Computed values

Within r²SCAN+D3(BJ), monoclinic KOsOCl4 (C2/m, monoclinic) (remark: doubtful: the k-mesh, or the interpolation on it, may be too coarse) is found to have a magnetization M of 0.14 Bohr magnetons per atom. Ca2MgZnAs2Cl2 (R3m) was studied in hybrid DFT (HSE06), where its magnetization M equals 0.00 Bohr magnetons per atom. rhombohedral YBi3Te6 (R3m, rhombohedral) was studied in HSE06+D3, where its magnetization M equals 0.00 Bohr magnetons per atom. trigonal Cu2Mo2S5 (P-3, trigonal) was studied in r²SCAN+rVV10, where its magnetization M equals 0.00 Bohr magnetons per atom. monoclinic KZnCrTe3 (P21/m, monoclinic) was studied in r²SCAN+rVV10, where its magnetization M equals 0.50 Bohr magnetons per atom. monoclinic Se11S (P2, monoclinic) was studied in r²SCAN+rVV10, where its magnetization M equals 0.00 Bohr magnetons per atom. Within DFT (r2SCAN), orthorhombic V2Pd6Au (Fmmm, orthorhombic) is found to have a magnetization M of 0.00 Bohr magnetons per atom. Within r²SCAN+rVV10, AsTeS2 (P1) is found to have a magnetization M of 0.00 Bohr magnetons per atom. tetragonal TaCoRh6 (P4/mmm, tetragonal) was studied in DFT-PBEsol, where its magnetization M equals 0.36 Bohr magnetons per atom. Within HSE06+D3(BJ), trigonal Ti2VSSe5 (P3m1, trigonal) (under +1.5% shear between [11-20] and [1-100]) is found to have a magnetization M of 0.13 Bohr magnetons per atom. orthorhombic TcRu3 (Pmm2, orthorhombic) was studied in DFT (r2SCAN), where its magnetization M equals 0.00 Bohr magnetons per atom. Within DFT-PBEsol, tetragonal CaLaMn4Ge4 (P4/mmm, tetragonal) is found to have a magnetization M of 0.78 Bohr magnetons per atom.